At the r²SCAN+rVV10 level, a-In$_2$O$_3$-MgO (molar ratio 68.1:31.9) (remark: a learned potential made the glass) shows a mean Z*_In of 3.21 e, a mean Z*_Mg of 2.08 e and a mean Z*_O of -2.13 e.
At the r²SCAN+rVV10 level, amorphous Ge34S36Te30 (remark: a learned potential made the glass) shows a mean Z*_Ge of 2.41 e, a mean Z*_S of -1.79 e and a mean Z*_Te of -0.59 e.
According to r²SCAN+rVV10, amorphous Sn70Si30 oxide (remark: a learned potential made the glass) has a mean Z*_O of -1.92 e, a mean Z*_Si of 3.42 e and a mean Z*_Sn of 4.02 e.
According to r²SCAN+rVV10, a-Al$_2$O$_3$-B$_2$O$_3$-SiO$_2$ (molar ratio 48.7:19.3:31.9) (remark: a learned potential made the glass) has a mean Z*_Al of 2.75 e, a mean Z*_B of 2.17 e, a mean Z*_O of -1.69 e and a mean Z*_Si of 3.18 e.
At the r²SCAN+rVV10 level, a-Se$_{68}$Ge$_{32}$ (remark: a learned potential made the glass) shows a mean Z*_Ge of 2.33 e and a mean Z*_Se of -1.10 e.
At the r²SCAN+rVV10 level, amorphous Mg36Al35Hf29 oxide (remark: a learned potential made the glass) shows a mean Z*_Al of 2.80 e, a mean Z*_Hf of 4.59 e, a mean Z*_Mg of 2.06 e and a mean Z*_O of -2.09 e.
According to r²SCAN+rVV10, a-ZnO-Ga$_2$O$_3$ (molar ratio 75:25) (remark: a learned potential made the glass) has a mean Z*_Ga of 2.82 e, a mean Z*_O of -1.99 e and a mean Z*_Zn of 2.10 e.
According to r²SCAN+rVV10, a-Te$_{46}$Se$_{40}$Ge$_{14}$ (remark: a learned potential made the glass) has a mean Z*_Ge of 2.56 e, a mean Z*_Se of -1.29 e and a mean Z*_Te of 0.34 e.
According to r²SCAN+rVV10, amorphous In38Zn34Hf28 oxide (remark: a learned potential made the glass) has a mean Z*_Hf of 4.87 e, a mean Z*_In of 3.31 e, a mean Z*_O of -2.29 e and a mean Z*_Zn of 2.17 e.
According to r²SCAN+rVV10, a-SiO$_2$-GeO$_2$-TiO$_2$-BaO (molar ratio 50:22:22:6) (remark: a learned potential made the glass) has a mean Z*_Ba of 2.64 e, a mean Z*_Ge of 3.44 e, a mean Z*_O of -1.81 e, a mean Z*_Si of 3.46 e and a mean Z*_Ti of 4.00 e.
At the r²SCAN+rVV10 level, a-Al$_2$O$_3$-La$_2$O$_3$-Y$_2$O$_3$ (molar ratio 64:18:18) (remark: a learned potential made the glass) shows a mean Z*_Al of 2.71 e, a mean Z*_La of 3.96 e, a mean Z*_O of -2.07 e and a mean Z*_Y of 3.65 e.
At the r²SCAN+rVV10 level, amorphous Al61Mg31Si8 oxide (remark: a learned potential made the glass) shows a mean Z*_Al of 2.68 e, a mean Z*_Mg of 2.02 e, a mean Z*_O of -1.81 e and a mean Z*_Si of 3.05 e.
According to r²SCAN+rVV10, a-B$_{0.35}$Si$_{0.33}$Al$_{0.32}$O$_{0.87}$N$_{0.53}$ (remark: a learned potential made the glass) has a mean Z*_Al of 2.76 e, a mean Z*_B of 2.03 e, a mean Z*_N of -2.05 e, a mean Z*_O of -1.79 e and a mean Z*_Si of 3.20 e.
According to r²SCAN+rVV10, a-SiO$_2$-B$_2$O$_3$-Al$_2$O$_3$ (molar ratio 73.4:20.3:6.3) (remark: a learned potential made the glass) has a mean Z*_Al of 2.66 e, a mean Z*_B of 2.19 e, a mean Z*_O of -1.59 e and a mean Z*_Si of 3.22 e.
According to r²SCAN+rVV10, a-Si$_{0.92}$B$_{0.08}$O$_{0.62}$N$_{0.89}$ (remark: a learned potential made the glass) has a mean Z*_B of 2.12 e, a mean Z*_N of -2.24 e, a mean Z*_O of -1.87 e and a mean Z*_Si of 3.25 e.
According to r²SCAN+rVV10, a-SiO$_2$-K$_2$O-P$_2$O$_5$ (molar ratio 66.7:19.3:14) (remark: a learned potential made the glass) has a mean Z*_K of 1.19 e, a mean Z*_O of -1.55 e, a mean Z*_P of 3.23 e and a mean Z*_Si of 3.13 e.
According to r²SCAN+rVV10, amorphous Si65Al21Zr14 oxynitride with 51% N (remark: a learned potential made the glass) has a mean Z*_Al of 2.85 e, a mean Z*_N of -2.39 e, a mean Z*_O of -2.05 e, a mean Z*_Si of 3.30 e and a mean Z*_Zr of 4.54 e.